{"compound": "tetragonal V2CrIr9", "space_group": "P4/mmm", "method": "PBEsol", "remark": "doubtful: two programs disagree under PBEsol", "total spin moment [μB/formula unit]": 1.16}
{"compound": "monoclinic LiGaGe2N4", "space_group": "Pc", "method": "HSE06", "net moment [μB/formula unit]": 0.00}
{"compound": "BaCu(SeO4)2", "space_group": "P-1", "method": "r2SCAN", "net moment per formula unit [μB]": 0.00}
{"compound": "monoclinic NaNbN2", "space_group": "Cm", "method": "r2SCAN", "magnetic moment [μB/formula unit]": 0.00}
{"compound": "rhombohedral manganese selenophosphate", "space_group": "R-3", "method": "RPBE", "remark": "it relaxed far from the starting structure; in its own antiferromagnetic order", "net magnetic moment [μB per formula unit]": 0.00}
{"compound": "tetragonal La10CoPdBi10", "space_group": "P-4", "method": "r2SCAN", "remark": "the magnetic order is undecided", "total magnetic moment [μB/formula unit]": 1.84}
{"compound": "tetragonal thallium gallium ditelluride", "space_group": "I-42d", "method": "r2SCAN+rVV10", "magnetic moment per formula unit [μB]": 0.00}
{"compound": "rhombohedral CaPb2Y7Bi6Te24", "space_group": "R3m", "method": "r2SCAN+rVV10", "total spin moment [μB per formula unit]": 0.00}
{"compound": "tetragonal CrCo2Ge", "space_group": "P4/mmm", "method": "PBEsol+SOC", "magnetic moment per formula unit [μB]": 4.00}
{"compound": "orthorhombic MnFe2Co3Ni6", "space_group": "Pmm2", "method": "PBE", "remark": "another spin order may be lower", "magnetic moment per formula unit [μB]": 16.49}
{"compound": "hexagonal MgIr6Si4", "space_group": "P-6m2", "method": "r2SCAN", "magnetic moment [μB/formula unit]": 0.00}
{"compound": "orthorhombic Ni7O8", "space_group": "Pmmm", "method": "r2SCAN+U", "net magnetic moment [μB per formula unit]": 0.00}
{"compound": "orthorhombic CrThS3", "space_group": "Pnma", "method": "r2SCAN", "total magnetic moment per formula unit [μB]": 0.00}
{"compound": "hexagonal SrMgIn", "space_group": "P-62m", "method": "r2SCAN", "net magnetic moment [μB per formula unit]": 0.00}
{"compound": "BeAlB", "space_group": "F-43m", "method": "PBE", "total magnetization per formula unit [μ_B]": 0.00}
{"compound": "monoclinic TaTe2I2", "space_group": "C2/m", "method": "optB86b-vdW", "net moment per formula unit [μB]": 0.00}
{"compound": "tetragonal strontium digermanide", "space_group": "P4_2/mmc", "method": "r2SCAN", "magnetic moment per formula unit [μB]": 0.00}
{"compound": "tetragonal NaLaRu2O6", "space_group": "I-42m", "method": "LAK", "remark": "another spin order may be lower", "total magnetic moment [μB per formula unit]": 4.00}
{"compound": "Li3Mn2ZnAs3", "space_group": "P3m1", "method": "r2SCAN+rVV10", "magnetic moment [μB per formula unit]": 0.00}
{"compound": "tetragonal Bi2RuFeO6", "space_group": "P4/mmm", "method": "r2SCAN", "remark": "another spin order may be lower", "total magnetic moment [μB/formula unit]": 6.21}
{"compound": "orthorhombic Y3Mg2Ru", "space_group": "Cmmm", "method": "optB86b-vdW", "total spin moment per formula unit [μB]": 0.00}
{"compound": "CoNi2Zn", "space_group": "I4/mmm", "method": "r2SCAN+rVV10", "total spin moment [μB per formula unit]": 2.81}
{"compound": "orthorhombic VPdGe", "space_group": "Pnma", "method": "r2SCAN", "total magnetization per formula unit [μ_B]": 0.00}
{"compound": "tetragonal ZrOSe", "space_group": "P4/nmm", "method": "r2SCAN", "net magnetisation [μB per formula unit]": 0.00}
{"compound": "tetragonal V2Rh2Pd", "space_group": "P4/mbm", "method": "r2SCAN", "total spin moment [μB/formula unit]": 0.00}
{"compound": "triclinic Ni5Rh2Pd2", "space_group": "P-1", "method": "r2SCAN", "total spin moment per formula unit [μB]": 6.79}
{"compound": "orthorhombic caesium nitrate", "space_group": "Pmmn", "method": "HSE06+D3", "total spin moment [μB per formula unit]": 0.00}
{"compound": "orthorhombic CaTm2S4", "space_group": "Imma", "method": "r2SCAN", "remark": "4f moments left out", "magnetic moment [μB per formula unit]": 0.00}
{"compound": "monoclinic sodium zinc orthosilicate", "space_group": "Pc", "method": "PBE", "total spin moment [μB per formula unit]": 0.00}
{"compound": "PtTe", "space_group": "P63/mmc", "method": "r2SCAN", "magnetic moment [μB/formula unit]": 0.00}
{"compound": "triclinic ZnSc2GeO6", "space_group": "P-1", "method": "r2SCAN+U", "total spin moment [μB per formula unit]": 0.00}
{"compound": "monoclinic ScZr3C3", "space_group": "P2/m", "method": "r2SCAN+rVV10", "net moment per formula unit [μB]": 0.00}